With DFT (r2SCAN), we obtain for cubic Ir1 Pd1 Ti2 (Fm-3m, no. 225) an electronic density of states N(EF) with SO coupling of 0.84 per eV per atom.
With r2SCAN+rVV10, we obtain for monoclinic Au1 Cl2 H1 Rb4 (P2/m, no. 10) a formation enthalpy of -1.22 eV/atom.
With DFT (r2SCAN), we obtain for Ca5MnS6 (C2/m) an average manganese spin moment with its induced spin polarisation included of 5 μ_B.
Calculations on monoclinic thulium monosilicate (Tm2SiO5) (P21/c, no. 14) with DFT (r2SCAN) yield a phonon cutoff frequency of 1072 cm-1, a highest Γ-point LO phonon wavenumber of 1066 cm-1, an average phonon frequency ⟨ω⟩ of 409 cm-1, a TD derived from the average phonon frequency of 785 K, a largest phonon band gap of 215 cm-1 and a phonon zero-point energy EZP of 76.1 meV atom⁻¹.
Calculations on LaMn3Ti4O12 (Im-3) with r2SCAN+U yield a DOS(EF) of 0.14 per eV per atom.
Calculations on monoclinic ordered Hf0.75Zr0.25Pt (Pm, no. 6) with DFT (r2SCAN) yield an elastic stiffness C44 of 81.6 GPa, an elastic stiffness C55 of 38.1 GPa, an elastic stiffness C66 of 88.7 GPa, an elastic stiffness C15 of -1.4 GPa, an elastic stiffness C25 of 0.8 GPa and an elastic stiffness C35 of 2.5 GPa.
With r2SCAN+rVV10 with HSE06 band edges, we obtain for Sr3SiO5(101) deposited on SnO2(110) a hole barrier from Sr3SiO5 into SnO2 of 1.36 eV and an electron barrier from SnO2 into Sr3SiO5 of 4.12 eV.
Measurements on RbCl (Fm-3m) find a band gap of 8.2 eV (rocksalt, 80 K, direct, Γ15(3/2)-Γ1 interband threshold, optical absorption). Calculations on rock salt rubidium chloride (Fm-3m, no. 225) with DFT (PBEsol) yield a calculated E_gap of 4.89 eV.
With r2SCAN+rVV10, we obtain for amorphous Al–La–O (21.2 at.% Al, 18.8 at.% La and 60 at.% O) (remark: a learned potential made the glass) a harmonic specific heat at 100 K of 0.191 J/(g K), a harmonic specific heat at 150 K of 0.281 J/(g K), a harmonic specific heat at 200 K of 0.351 J/(g K), a harmonic specific heat at 250 K of 0.404 J/(g K), a harmonic specific heat at 300 K of 0.444 J/(g K) and a harmonic specific heat at 400 K of 0.498 J/(g K).
With hybrid DFT (HSE06), we obtain for tetragonal Ge1 Pb4 Te5 (I4, no. 79) a calculated E_gap of 1.30 eV.
With DFT (r2SCAN), we obtain for monoclinic Bi3 In5 S12 (C2/m, no. 12) a hole eff. mass (b direction) of 1.7 m₀, a m* of holes at 2° from the normal to (001) of 2.5 m₀ and a hole effective mass at 2° from the a axis of 12 m₀.
With DFT (r2SCAN), we obtain for tetragonal Ag1 C2 Rb1 (P4/mmm, no. 123) an E_hull of 359 meV atom⁻¹, a cohesion energy of 4.39 eV/atom and a calculated density of 3.37 g cm⁻³.
Calculations on NiPtF6 (R-3) with r2SCAN+U yield an elastic stiffness C15 of 0.8 GPa.
With r2SCAN+rVV10+SOC, we obtain for C2H18ZnN2O12S2 (P-1) (at 1 GPa) a calculated E_gap of 5.95 eV.
With DFT (r2SCAN), we obtain for orthorhombic Au5 Cr1 (Cmmm, no. 65) (biaxially strained by -2.25% in the (001) plane, cell otherwise fixed) an electronic density of states near the Fermi level (within about 0.4 eV) of 0.305 states/eV per atom, a max. Γ phonon freq. (computed cell) of 203.9 cm-1 and a maximum atom-resolved spin moment of 3.900 μ_B.
Calculations on Y2Si3O9 (P63/mcm) with DFT (r2SCAN) yield a volume per atom of 13.3 Å^3/atom.